Simulation summary

Within r2SCAN+rVV10, the interface between lead(111) and scheelite-type lead tungstate (101) (remark: this method failed a lab check: a work of adhesion's change between two substrates) is found to have a work of separation of 0.350 J m-2, a work of adhesion (capped at twice the metal surface energy) of 0.346 J m-2 and a Young–Dupré contact angle of 105 degrees. Within r²SCAN, Ca$_{3}$Mg$_{2}$Ga in Cmmm, orthorhombic is found to have a ratio of absorption cross-section to particle volume for a small sphere suspended in water at wavelengths of 400 to 700 nm of 30 μm²/μm³ and a ratio of absorption cross-section to particle volume for a small sphere suspended in water at wavelengths of 700 to 1350 nm of 7.0 μm²/μm³. Y$_{2}$Mg$_{6}$Zr in P6/mmm, hexagonal was studied in r²SCAN, where its yttrium 4d density of states at the Fermi energy per eV per yttrium atom equals 1.18 and its zirconium 4d density of states at the Fermi energy per eV per zirconium atom equals 1.45. BaAu$_{11}$In in C2/m, monoclinic was studied in r²SCAN, where its formation energy equals -0.3 eV/atom.